First-principles data

With DFT-r2SCAN, we obtain for HOSm in P4/nmm, No. 129 a volume of the conventional unit cell of 328.1 Å³ and a number of atoms in the cell of 24.
Calculations on AuIn5Sc in P4/mmm, No. 123 with DFT-HSE06 yield a unit cell volume of 164.8 Å³, a number of formula units Z of 1 and a volume per atom of 23.54 Å³.
With DFT-r2SCAN, we obtain for Al2N4SiZn in Pmn2_1, No. 31 a conventional cell volume (Z = 2) of 165.6 Å³.
Calculations on HfTiO4 in P21/c with DFT-PBE yield a volume of the conventional unit cell of 140.7 Å³ and a number of atoms in the cell of 12.
Calculations on half-Heusler PdSbY with PET-OMAD-S+D3(BJ) (machine-learned potential) yield a volume of the conventional unit cell of 265.9 Å³ and a number of formula units Z of 4.
Calculations on CdHg2Te4Zn in Amm2, No. 38 with HISS yield a unit cell volume of 528.7 Å³ and a number of formula units Z of 2.
Calculations on Cu2GeMnS2Te2 in Fmm2, No. 42 with DFT-HSE06 yield a volume of the conventional unit cell of 750.6 Å³ and a number of formula units Z of 4.
Calculations on Al2Si2O7 in C2/m with DFT-r2SCAN yield a cell volume V (Z = 2) of 214.7 Å³ and a volume per atom of 9.759 Å³.
With DFT-PBEsol, we obtain for CdCl6CsTl in P312, No. 149 a unit cell volume (Z = 1) of 305.0 Å³ and a volume per atom of 33.89 Å³.
Calculations on Mo2S8SnTi in C2/m, No. 12 with DFT-PBEsol yield a volume of the conventional unit cell of 469.0 Å³ and a number of atoms in the cell of 24.
Calculations on SnVO2 in R-3m with DFT-r2SCAN yield a volume of the conventional unit cell (hexagonal axes) of 162.4 Å³ and a number of formula units Z of 3.
Calculations on MgS4Zn3 in R3m, No. 160 with PET-MAD-S 1.6 (machine-learned potential) yield a unit cell volume (hexagonal axes) of 487.7 Å³ and a number of formula units Z of 3.
Calculations on Y3RuAl3Sn2 in P-62m with rev-vdW-DF2 yield a cell volume (9 atoms) of 195.2 Å³.
With PET-OMat-S (machine-learned potential), we obtain for Au4CuInNi6 in Pmm2, No. 25 a cell volume V (12 atoms) of 190.8 Å³.
Calculations on Ag3Bi2CsK2 in R-3m, No. 166 with r²SCAN+rVV10 yield a unit-cell volume (hexagonal axes) of 787.4 Å³, a number of formula units Z of 3 and a volume per atom of 32.81 Å³.
Calculations on GaVO4 in C2/m with r²SCAN+D3(BJ) yield a unit cell volume (24 atoms) of 269.4 Å³.